| Crystal | Symmetry | Case | Functional | Result |
|---|---|---|---|---|
| Zr3ZnPtNiAl3 | P-6 | - | PBEsol | lowest optical phonon frequency at Γ (imaginary shown as negative) 107.5 cm-1 |
| Ta₃Te₄ | P6₃/m | - | r²SCAN | lowest optical phonon frequency at Γ (imaginary shown as negative) 46.79 cm-1 |
| RbBrF6 | R-3m | +3% biaxial strain in the (10-10) plane, other dimensions held | PET-OMat-S (machine-learned potential) | lowest optical phonon frequency at Γ (imaginary shown as negative) -67.17 cm-1 |
| 1T-titanium(IV) sulfide | - | +1.2% [1-100]/[11-20] shear strain | GFN1-xTB (tight binding) | lowest optical phonon frequency at Γ (imaginary shown as negative) 221.4 cm-1 |
| Ca₂NiP | Amm2 | - | SevenNet-0 (machine-learned potential) | lowest optical phonon frequency at Γ (imaginary shown as negative) 131.6 cm-1 |
| Zr₄C₂SbTe | P-6m2 | - | PET-OMat-S (machine-learned potential) | lowest optical phonon frequency at Γ (imaginary shown as negative) 82.31 cm-1 |
| YGaO₃ | Pcca | - | r2SCAN+D3(BJ)-ATM | lowest optical phonon frequency at Γ (imaginary shown as negative) -33.07 cm-1; average ε_∞ 3.861; polarization-averaged long-wavelength refractive index 1.965 |
| GdB6 | Pm-3m | - | PET-OMat-S (machine-learned potential) | lowest optical phonon frequency at Γ (imaginary shown as negative) 61.07 cm-1 |
| RbNa2SbO4 | I-42m | +1% biaxial strain in the (001) plane | PBEsol | lowest optical phonon frequency at Γ (imaginary shown as negative) 97.07 cm-1; average ε_∞ 2.914; polarization-averaged long-wavelength refractive index 1.707; Δn (n_e − n_o) 0.019 |
| KInW2O8 | P-3m1 | - | PET-OMat-S (machine-learned potential) | lowest optical phonon frequency at Γ (imaginary shown as negative) 42.84 cm-1 |
| ordered Hf₀.₅Zr₀.₅V₅ | C2/m | (001) in-plane biaxial strain of +1.6% | PBEsol | lowest optical phonon frequency at Γ (imaginary shown as negative) -74.15 cm-1 |
| Ga₃PSb₂ | I-4m2 | at a pressure of 0.5 GPa | PBEsol | lowest optical phonon frequency at Γ (imaginary shown as negative) 46.81 cm-1; directionally averaged lattice thermal conductivity κ_L at 300 K 16.49 W/(m·K); in-plane (⊥ c) lattice thermal conductivity at 300 K 17.85 W/(m·K); isotropic average of the lattice thermal conductivity tensor at 300 K in the absence of isotopic disorder 16.84 W/(m·K) |
| Ti3GaB4 | Pmmm | - | PET-OMAD-S (machine-learned potential) | lowest optical phonon frequency at Γ (imaginary shown as negative) 177.9 cm-1 |
| MoPt₃ | Pmmn | - | SevenNet-0 (machine-learned potential) | lowest optical phonon frequency at Γ (imaginary shown as negative) 60.38 cm-1 |
| Pd₁₂NiSn₃ | P4/mmm | - | MACE-MPA-0 (machine-learned potential) | lowest optical phonon frequency at Γ (imaginary shown as negative) 50.31 cm-1 |
| GeS2 | I-42d | +3% biaxial strain in the (001) plane, other dimensions held | PET-OMat-S (machine-learned potential) | lowest optical phonon frequency at Γ (imaginary shown as negative) 80.60 cm-1 |
| ScRh₂In | Fm-3m | - | SG4 | lowest optical phonon frequency at Γ (imaginary shown as negative) 167.7 cm-1 |
| RePt₃ | I4/mmm | - | HISS | lowest optical phonon frequency at Γ (imaginary shown as negative) 118.8 cm-1 |
| vanadium diselenide (VSe₂) | R-3m | cell parameters taken from TaSe₂ | rVV10 | lowest optical phonon frequency at Γ (imaginary shown as negative) 99.89 cm-1 |
| Bi₄Sb₂S₃ | P-3m1 | - | PET-MAD-S 1.6+D3(BJ) (machine-learned potential) | lowest optical phonon frequency at Γ (imaginary shown as negative) 17.87 cm-1 |
| InGa₂AlP₄ | R3m | - | r²SCAN | lowest optical phonon frequency at Γ (imaginary shown as negative) 54.44 cm-1; average ε_∞ 8.904; polarization-averaged long-wavelength refractive index 2.984 |
| Cu2MgSiS4 | Pc | - | HSE06 | lowest optical phonon frequency at Γ (imaginary shown as negative) 65.54 cm-1 |
| Na₄Au₂PAs | Amm2 | - | PBEsol+D3(BJ)-ATM+SOC | lowest optical phonon frequency at Γ (imaginary shown as negative) 56.22 cm-1 |
| SrN₆ | P2₁/m | - | PET-OMat-S (machine-learned potential) | lowest optical phonon frequency at Γ (imaginary shown as negative) 58.12 cm-1 |